DFT results

Compound  Functional  Remark  Result
AlN/Ga$_{0.375}$Al$_{0.625}$N, pseudomorphic on AlN(10$\bar{1}$0)  HSE06 + SOC  -  conduction band discontinuity ΔE$_{c}$ (positive if higher in the second layer) -0.551 eV; calculated band gap E$_{g}$ of the first layer 5.635 eV; calculated band gap E$_{g}$ of the second layer 4.707 eV
InSb/CdTe, pseudomorphic on InSb(110)  HSE06 + SOC  this method failed a lab check: barrier for electrons  conduction band discontinuity ΔE$_{c}$ (positive if higher in the second layer) 0.482 eV
CaSnO$_{3}$/Sr$_{0.5}$Ba$_{0.5}$TiO$_{3}$, pseudomorphic on CaSnO$_{3}$(001)  a dielectric-dependent hybrid + SOC  this method failed a lab check: barrier for electrons  conduction band discontinuity ΔE$_{c}$ (positive if higher in the second layer) -0.575 eV
AlSb$_{0.4375}$As$_{0.5625}$/In$_{0.25}$Ga$_{0.75}$As$_{0.8125}$Sb$_{0.1875}$, pseudomorphic on InP(001)  HSE06 + SOC  -  conduction band discontinuity ΔE$_{c}$ (positive if higher in the second layer) -0.693 eV; valence band discontinuity ΔE$_{v}$ (positive if higher in the first layer) -0.301 eV; calculated band gap E$_{g}$ of the first layer 1.553 eV; calculated band gap E$_{g}$ of the second layer 0.558 eV
β-Al1.25Ga0.75O3/β-Al0.75Ga1.25O3 on β-Al0.75Ga1.25O3(001)  a dielectric-dependent hybrid + SOC  -  conduction band discontinuity ΔE$_{c}$ (positive if higher in the second layer) -0.481 eV; calculated band gap E$_{g}$ of the first layer 6.570 eV; calculated band gap E$_{g}$ of the second layer 5.937 eV
Al$_{0.0625}$In$_{0.9375}$As/GaSb, pseudomorphic on GaSb(001)  HSE06 + SOC  -  conduction band discontinuity ΔE$_{c}$ (positive if higher in the second layer) 0.800 eV; valence band discontinuity ΔE$_{v}$ (positive if higher in the first layer) -0.570 eV; calculated band gap E$_{g}$ of the first layer 0.359 eV; calculated band gap E$_{g}$ of the second layer 0.589 eV
CdTe/Cd$_{0.4375}$Hg$_{0.5625}$Te, pseudomorphic on CdTe(001)  HSE06 + SOC  -  conduction band discontinuity ΔE$_{c}$ (positive if higher in the second layer) -0.672 eV; valence band discontinuity ΔE$_{v}$ (positive if higher in the first layer) -0.279 eV; calculated band gap E$_{g}$ of the first layer 1.266 eV; calculated band gap E$_{g}$ of the second layer 0.315 eV
MgTe$_{0.9375}$S$_{0.0625}$/Mg$_{0.0625}$Cd$_{0.9375}$Te, pseudomorphic on CdTe(001)  HSE06 + SOC  -  conduction band discontinuity ΔE$_{c}$ (positive if higher in the second layer) -0.848 eV; valence band discontinuity ΔE$_{v}$ (positive if higher in the first layer) -0.606 eV; calculated band gap E$_{g}$ of the first layer 2.813 eV; calculated band gap E$_{g}$ of the second layer 1.359 eV
β-Al0.75In0.5Ga0.75O3/β-Ga2O3 on β-Ga2O3(010)  a dielectric-dependent hybrid + SOC  -  conduction band discontinuity ΔE$_{c}$ (positive if higher in the second layer) 0.0275 eV; calculated band gap E$_{g}$ of the first layer 4.96 eV; calculated band gap E$_{g}$ of the second layer 5.04 eV
ZnTe/MgSe, pseudomorphic on Zn$_{0.03}$Cd$_{0.97}$S(110)  HSE06 + SOC  -  conduction band discontinuity ΔE$_{c}$ (positive if higher in the second layer) -0.309 eV; valence band discontinuity ΔE$_{v}$ (positive if higher in the first layer) 2.03 eV; calculated band gap E$_{g}$ of the first layer 1.82 eV; calculated band gap E$_{g}$ of the second layer 3.54 eV
β-Ga$_{0.5}$Al$_{1.5}$O$_{3}$/β-AlGaO$_{3}$, pseudomorphic on β-AlGaO$_{3}$(010)  a dielectric-dependent hybrid + SOC  -  conduction band discontinuity ΔE$_{c}$ (positive if higher in the second layer) -0.406 eV; calculated band gap E$_{g}$ of the first layer 6.93 eV; calculated band gap E$_{g}$ of the second layer 6.41 eV
LaSc$_{0.75}$Ga$_{0.25}$O$_{3}$/SrTiO$_{3}$, pseudomorphic on SrTiO$_{3}$(001)  a dielectric-dependent hybrid + SOC  this method failed a lab check: barrier for electrons  conduction band discontinuity ΔE$_{c}$ (positive if higher in the second layer) -2.764 eV
Al$_{0.3125}$In$_{0.6875}$As/In$_{0.8125}$Ga$_{0.1875}$As$_{0.8125}$Sb$_{0.1875}$, pseudomorphic on InAs(110)  HSE06 + SOC  -  conduction band discontinuity ΔE$_{c}$ (positive if higher in the second layer) -0.220 eV; valence band discontinuity ΔE$_{v}$ (positive if higher in the first layer) -0.248 eV; calculated band gap E$_{g}$ of the first layer 0.647 eV; calculated band gap E$_{g}$ of the second layer 0.179 eV
ZnTe$_{0.25}$Se$_{0.75}$/Ge$_{0.90625}$Si$_{0.09375}$, pseudomorphic on Ge(110)  HSE06 + SOC  this method failed a lab check: barrier for electrons  conduction band discontinuity ΔE$_{c}$ (positive if higher in the second layer) -0.136 eV
Al0.25In0.75P/Ga0.5625In0.4375As, pseudomorphic on Ga0.5625In0.4375As(001)  HSE06 + SOC  -  conduction band discontinuity ΔE$_{c}$ (positive if higher in the second layer) -0.611 eV; valence band discontinuity ΔE$_{v}$ (positive if higher in the first layer) -0.528 eV; calculated band gap E$_{g}$ of the first layer 1.85 eV; calculated band gap E$_{g}$ of the second layer 0.710 eV
Ge$_{0.5}$Si$_{0.5}$/Ge, pseudomorphic on Ge(001)  HSE06 + SOC  -  conduction band discontinuity ΔE$_{c}$ (positive if higher in the second layer) 0.338 eV; valence band discontinuity ΔE$_{v}$ (positive if higher in the first layer) -0.290 eV; calculated band gap E$_{g}$ of the first layer 0.668 eV; calculated band gap E$_{g}$ of the second layer 0.716 eV